Formula	Space group	Theory	Result
CdIn2I2Cl2	C2/m	r2SCAN+rVV10	volume of the unit cell (14 atoms) 458.1 Å³; volume per atom 32.72 Å³
Mo$_4$Se$_5$S$_3$	Cm	LDA	volume of the unit cell 448.6 Å³; number of formula units Z 2
SnSi$_5$	Amm2	GGA-PBE	volume of the unit cell (24 atoms) 543.0 Å³
AgAuIn6Bi2	P4mm	r²SCAN	volume of the unit cell (Z = 1) 270.6 Å³